Computed values

According to r²SCAN, In2Pt3 (No. 194) has a highest mode slope of 3.0 cm-1/GPa, a highest mode Gruneisen parameter of 1.95, a least Gruneisen parameter of modes from 50 cm-1 of 0.5 and a bulk modulus of 141 GPa. According to HSE06+D3(BJ), S8Sn3Ta (No. 164) (-0.5% biaxial strain in the (0001) plane) has a computed band gap of 0.0 eV. At the TASK level, substitutional Ta on the Nb site (TaNb) (site 3 of 4) in Al3C4Nb8Ru (No. 44) (12.5% Ta) shows a density of states within about 0.4 eV of the Fermi level of 0.363 states/eV per atom. At the r2SCAN+U level, SrCaCo(PO4)2 (P-1) shows a rms displacement at 298 K (O, a) of 0.104 Å, a rms displacement at 298 K (O, b) of 0.098 Å and a rms displacement at 298 K (O, c) of 0.098 Å. According to r2SCAN+U, FeLaO6SnZn (No. 7) has a bulk over shear modulus of 2.49, a longitudinal sound speed of 5.93 km/s, a transverse sound speed of 3.03 km/s, a mean sound speed of 3.40 km/s, a Debye temperature of 438 K and a minimum lattice thermal conductivity of 1.2 W/(m K). At the HLE17 level, AlIn2Sb3 (No. 63) shows a reflectance at 589 nm of 71.86 %, a refractive index at 589 nm of 2.836, an extinction coefficient at 589 nm of 5.060, a refractive index at 193 nm of 0.706 and an extinction coefficient at 193 nm of 2.272. At the r2SCAN+rVV10 shifted to the HSE06 gap level, C26H22N4O6 (No. 2) shows a computed onset above band gap of 0.02 eV, an onset of direct absorption at 10 per μm of 4.40 eV, a direct absorption at 589 nm of 0.00 per μm and an efficiency of an ideal solar cell 0.5 μm thick by direct absorption of 5.6 %. According to r²SCAN, HfNbNi2 (No. 6) has a density of 11.01 g/cm³, an energy above competing phases of 53 meV/atom, a cohesive energy of 5.85 eV/atom and a states at Fermi level of 0.81 per eV per atom. At the HSE level, Pb2CaAsBr2Cl (P4/mmm) (remark: doubtful) shows a lowest optical phonon at the zone centre (negative if imaginary) of -84.98 cm⁻¹. According to r2SCAN+rVV10 shifted to the HSE06 gap, CaAl2Te4 (Cccm) has a computed onset above band gap of 0.98 eV, an onset of direct absorption at 10 per μm of 3.36 eV, a direct absorption at 589 nm of 0.00 per μm and an efficiency of an ideal solar cell 0.5 μm thick by direct absorption of 3.0 %. At the GGA-PBEsol level, I3KSr (No. 63) (at 8 GPa) shows a volume of 31 Å³/atom. At the r²SCAN level, BiGe4Ni2Y4 (No. 12) shows a states at the Fermi level of 0.35 per eV per atom. According to r2SCAN + SOC, AlCrF5 (Immm) has a magnetic anisotropy constant of 0.24 MJ/m³, a magnetic anisotropy energy of 0.12 meV per magnetic atom, a magnetic hardness parameter of 0.98, a bound on the energy product of 62 kJ/m³ and a spin magnetisation of 0.56 T. At the r2SCAN+rVV10 level, the (101) B4HfNb surface (No. 71) shows a work function of 4.0 eV. At the r2SCAN+U+rVV10 shifted to the HSE06 gap level, Na2InVBr6 (P1) shows a computed onset above band gap of 0.00 eV, an onset of direct absorption at 10 per μm of 1.50 eV, a direct absorption at 589 nm of 0.088 per μm and an efficiency of an ideal solar cell 0.5 μm thick by direct absorption of 24.2 %. At the r²SCAN level, BiCaClO2 (No. 11) shows a field gradient Vzz (Ca) of 2.68 ×10²¹ V/m², a field gradient's asymmetry (Ca) of 0.76, a quadrupole coupling size (Ca) of 2.64 MHz, a highest NQR line (Ca) of 0.531 MHz, a field gradient Vzz (Bi) of -58.6 ×10²¹ V/m² and a field gradient's asymmetry (Bi) of 0.37. According to r²SCAN, LiInSe2 (P-4m2) has a mean electron mass of 0.19 m_e. According to r2SCAN+U, marokite (CaMn2O4) (at 300 K) has a median free path (heat carriers) of 24 nm, a median speed (heat carriers) of 3.6 km/s and a median lifetime (heat carriers) of 5.5 ps. According to r2SCAN+rVV10, amorphous silicon potassium sodium oxide (K/(Si+K+Na) = 0.3, Na/(Si+K+Na) = 0.2) (remark: a learned potential made the glass) has a harmonic heat capacity (100 K) of 0.367 J/(g K), a harmonic heat capacity (150 K) of 0.512 J/(g K), a harmonic heat capacity (200 K) of 0.620 J/(g K), a harmonic heat capacity (250 K) of 0.704 J/(g K), a harmonic heat capacity (300 K) of 0.772 J/(g K) and a harmonic heat capacity (400 K) of 0.871 J/(g K). At the r2SCAN+U level, CaLiNp2O8 (No. 8) shows a net spin moment (with spin-orbit coupling) of 0.93 μB per formula unit. At the r²SCAN level, H2MgSc2 (No. 139) shows a resistivity times mean free path along worst axis of 44.1 ×10⁻¹⁶ Ω m². According to HSE, Ce6YO12 (R-3) has a computed band gap of 0.2 eV. According to r2SCAN + SOC, electrons in Rb2LiDyBr6 (Fm-3m) has a highest power factor over relaxation time (300 K) of 13 ×10¹⁰ W/(m K² s), a highest power factor over relaxation time (600 K) of 27 ×10¹⁰ W/(m K² s) and a highest power factor over relaxation time (900 K) of 33 ×10¹⁰ W/(m K² s). At the HSE level, substitutional C on the Al site neighboring substitutional C on the O site (CAl–CO) in alpha-Al2O3 (remark: a level of C_Al–C_O may be missing) shows a binding energy (positive if they attract) (C_Al(+1) + C_O(+2) → C_Al–C_O(+3)) of 3.98 eV, a binding energy (positive if they attract) (C_Al(+1) + C_O(-1) → C_Al–C_O(0)) of 4.16 eV, a binding energy (positive if they attract) (C_Al(0) + C_O(-1) → C_Al–C_O(-1)) of 5.39 eV and a binding energy (positive if they attract) (C_Al(-1) + C_O(-2) → C_Al–C_O(-3)) of 4.34 eV. According to GGA-PBEsol, YFe4Al8 (I4/mmm) has a current weighted mean free path at 300 K of 11 nm and a currents spin polarisation towards the majority of 44 %. At the r²SCAN level, the (10-11) FeMn3Si4 surface (No. 146) (terminated by Fe over Si) shows a work function of 4.5 eV. At the r2SCAN with HSE06 band edges level, substitutional N on the O site (NO) in Cd2H2O6S (No. 15) (site 8f at 0.11 0.42 0.41) shows a zero phonon line (hole capture at charge -1) of 2.33 eV, a relaxation energy (hole capture at charge -1) of 1.13 eV, a mean phonon energy (hole capture at charge -1) of 59 meV, a lower bound on the Huang Rhys factor (hole capture at charge -1) of 19.1, a classical barrier to nonradiative capture (hole capture at charge -1) of 0.32 eV and an emission peak if radiative (hole capture at charge -1) of 1.20 eV. According to r²SCAN, B4CoV (No. 160) has a net moment of 0.0 μB/atom. At the HSE level, a missing F atom (VF) in FK5O13Si4Y2 (No. 11) (remark: further charges may be stable) shows a transition level above valence band (+1/0) of 4.21 eV, a transition level below conduction band (+1/0) of 1.96 eV, a transition level above valence band (0/-1) of 5.66 eV and a transition level below conduction band (0/-1) of 0.52 eV. According to r²SCAN, La2N3OTa (No. 71) has a hole mass (harmonic mean over directions) of 0.403 m_e. According to r2SCAN+U, F2MnO4PRa (No. 14) has a mean Bader charge (Ra) of 1.76 e, a mean Bader charge (Mn) of 1.99 e, a mean Bader charge (P) of 3.87 e, a mean Bader charge (O) of -1.51 e and a mean Bader charge (F) of -0.79 e. According to r²SCAN, B4Hf3 (No. 71) (at 10 GPa) has a volume of 11 Å³/atom.